Calculated properties

Crystal & Symmetry & Case & Method & Remark & Result \\
\hline
Ca$_{2}$LaZn$_{6}$ & No. 191 & - & r2SCAN meta-GGA & - & formation energy from the elements -0.32 eV per atom \\
UTe2I2 & C2/m & - & r2SCAN+rVV10 & - & occupation n_6d per U atom 2.5; occupation n_5f per U atom 2.9; band center ε_5f − E$_{VBM}$ of occupied U states -0.42 eV; occupation n_5s per Te atom 1.8; band center ε_5s − E$_{VBM}$ of occupied Te states -10.46 eV; occupation n_5p per Te atom 4.1 \\
PbGe2F6 & C2/m & - & DFT (PBEsol) & - & direction-averaged hole mass m$_{h}$ (harmonic mean) 1.316 m0 \\
LiMnUSe$_{4}$ & No. 74 & - & r2SCAN+rVV10 & - & magnitude of the Mn spin magnetic moment with spin-orbit coupling 4.20 μ_B; magnitude of the U spin magnetic moment with spin-orbit coupling 1.59 μ_B; net spin magnetic moment including spin–orbit interaction 5.94 μB per formula unit \\
Fe$_{6}$SiB$_{2}$ & No. 71 & - & r2SCAN meta-GGA & - & magnetic moment per atom 1.51 μ_B/atom \\
tin disulfide & No. 227 & Sn-site Ga (GaSn) & r2SCAN, against HSE06's band edges & - & donor ionisation energy (E$_{C}$ − E$_{D}$) 1.15 eV; acceptor level above the VBM 0.93 eV; distance of the deepest charge transition level from the closer band edge 0.93 eV \\
AgCd$_{2}$ZnF$_{8}$ & No. 2 & - & HSE06 hybrid DFT & - & calculated E$_{g}$ 2.87 eV \\
MgHgZnCdTe$_{4}$ & No. 8 & under biaxial strain of -3% in the (010) plane, other dimensions fixed & PBEsol+D3 & - & calculated direct band gap 0.966 eV \\
La$_{4}$Ir$_{3}$ & No. 12 & - & r2SCAN meta-GGA & - & shear modulus 19.6 GPa; modulus of elasticity 53.2 GPa; negative ratio of transverse to axial strain 0.36; density ρ 9.36 g/cm^3; bulk modulus under hydrostatic loading 61.5 GPa; universal anisotropy index A^U 0.50 \\
Al$_{2}$Fe$_{3}$Ge & No. 166 & - & PBEsol+DMFT & not the ground state & calculated E$_{g}$ 0.00 eV \\
F-43m GaAs(111)A on R-3m MgAl2Se4(0001), fit 2 & - & - & r2SCAN+rVV10 & - & work of separation (WoS) 0.335 J/m²; d$_{min}$ (film–substrate) 3.20 Å; interface dipole 0.593 eV \\
Sr$_{2}$P$_{4}$O$_{12}$·6H$_{2}$O & No. 2 & - & r2SCAN meta-GGA & - & electric field gradient V$_{zz}$ at Sr 2.60 ×10²¹ V/m²; EFG asymmetry (Sr) 0.12; Sr quadrupolar coupling constant C$_{Q}$ (absolute value) 19.1 MHz; highest zero-field quadrupole resonance frequency of the Sr nuclei 3.19 MHz \\
Sr$_{5}$In$_{2}$P$_{6}$ & No. 55 & - & r2SCAN+rVV10 & - & shear modulus 36.5 GPa; modulus of elasticity 89.1 GPa; negative ratio of transverse to axial strain 0.22; density ρ 4.15 g/cm^3; bulk modulus under hydrostatic loading 53.2 GPa; universal anisotropy index A^U 0.07 \\
Y$_{3}$MgZn$_{4}$ & No. 166 & - & r2SCAN meta-GGA & - & C$_{abs}$/V of a small sphere in water (400–700 nm) 16 μm²/μm³; C$_{abs}$/V of a small sphere in water (700–1350 nm) 7.3 μm²/μm³ \\
amorphous Ta58Ga19Ti16Nb7 oxide & - & - & r2SCAN+rVV10 & a learned potential made the glass; this method failed its lab check; its conductivities tend to be low & k$_{AF}$ (T = 100 K) 0.390 W m-1 K-1; k$_{AF}$ (T = 150 K) 0.528 W m-1 K-1; k$_{AF}$ (T = 200 K) 0.626 W m-1 K-1; k$_{AF}$ (T = 250 K) 0.699 W m-1 K-1; k$_{AF}$ (T = 400 K) 0.824 W m-1 K-1; k$_{AF}$ (T = 500 K) 0.866 W m-1 K-1 \\
CuMgMn$_{3}$O$_{8}$ & No. 12 & - & r2SCAN+U & - & magnetic transition temperature (MFA) 162 K; Curie-Weiss temperature θ$_{CW}$ 102 K; energy span of the magnon dispersion 62 meV \\
C$_{7}$H$_{6}$N$_{4}$NiS$_{2}$ & No. 14 & - & r2SCAN+rVV10 & - & Bader partial charge averaged over Ni sites 1.20 e; Bader partial charge averaged over C sites 0.47 e; Bader partial charge averaged over N sites -1.36 e; Bader partial charge averaged over H sites 0.09 e; Bader partial charge averaged over S sites 0.19 e \\
NaV$_{2}$O$_{5}$ & No. 31 & - & r2SCAN+U & - & dE_g/dP -21.9 meV/GPa; calculated ∂E$_{g}$/∂(ln V) 0.81 eV; calculated change in the smallest direct energy gap per unit volumetric strain 1.04 eV; volume dependence of the magnetic moment, ∂ln m/∂ln V -0.26; bulk modulus under hydrostatic loading 37.0 GPa \\
EuRh$_{2}$P$_{2}$(0 0 1) surface & No. 139 & top layer a half-occupied layer of Eu, then P & r2SCAN meta-GGA & - & sphere-integrated magnetic moment of the topmost europium atoms 6.85 μ_B \\
TiRh3 on Si(110) & - & - & r2SCAN with HSE06 band edges & this method failed its lab check & electron barrier height 0.61 eV; hole barrier height 0.51 eV \\
Cu$_{2}$Mg$_{3}$(AsO$_{4}$)$_{3}$ & No. 15 & - & r2SCAN+rVV10 & - & volume 11.7 Å³/atom \\
Sc$_{5}$SiTe$_{4}$(1 1 0) surface & No. 87 & top layer Te, then Sc and Te & r2SCAN meta-GGA & - & outward relaxation of surface Te atoms relative to the slab center 0.14 Å \\
Sr3Ce2ZrN6 & C2/m & - & r2SCAN meta-GGA & - & Bader partial charge averaged over Sr sites 1.42 e; Bader partial charge averaged over Ce sites 1.99 e; Bader partial charge averaged over Zr sites 2.30 e; Bader partial charge averaged over N sites -1.76 e \\
MgLaNi2P2 & P-3m1 & - & DFT (PBEsol) & - & bulk modulus B 124 GPa \\
Ni$_{3}$Sn & No. 194 & under biaxial strain of +1.6% in the (0001) plane, other dimensions fixed & PET-OMAD-S (machine-learned potential) & without LO-TO splitting & top zone-centre optical mode 262 cm⁻¹ \\
Cu$_{6}$InSn & No. 187 & - & r2SCAN+SOC & - & density of states within about 0.4 eV of the Fermi energy 0.276 states/eV per atom \\
SrRhGa6 & P4/mmm & - & r2SCAN meta-GGA & - & shear modulus 33.6 GPa; modulus of elasticity 88.1 GPa; negative ratio of transverse to axial strain 0.31; density ρ 6.62 g/cm^3; bulk modulus under hydrostatic loading 77.9 GPa; universal anisotropy index A^U 0.13 \\
La$_{3}$Rh$_{2}$Ga$_{3}$ & No. 189 & - & r2SCAN meta-GGA & - & Drude plasma frequency 3.48 eV; root-mean-square Fermi velocity 3.71 ×10⁵ m/s; resistivity–mean free path product (ρλ) 16.4 ×10⁻¹⁶ Ω m²; smallest principal plasma frequency 2.82 eV; ħω_p (max) 4.53 eV; figure of merit ρλ along the optimal transport axis 9.36 ×10⁻¹⁶ Ω m² \\
Zn$_{4}$CsAs$_{3}$ & P4/mmm, tetragonal & temp. 300 K & r2SCAN meta-GGA & - & phonon thermal conductivity in the a direction inside one 100 nm grain 1.7 W m-1 K-1; b-axis lattice thermal conductivity of a single 100 nm grain 1.7 W m-1 K-1; intragranular κ$_{lat}$ along the c axis (grain size 100 nm) 0.49 W m-1 K-1 \\
YScGa6Al4N12 & C2 & - & HSE06 hybrid DFT & - & calculated E$_{g}$ 3.55 eV \\
AmBa$_2$HfO$_6$ & P4/mmm & - & r2SCAN meta-GGA & - & volume 15.8 Å³/atom \\
AuInS2 & I-42m & - & HSE06 hybrid DFT & - & calculated smallest valence-to-conduction band separation at the same k-point 3.34 eV; calculated E$_{g}$^SOC 2.70 eV; calculated minimum direct band gap with spin-orbit coupling 3.16 eV \\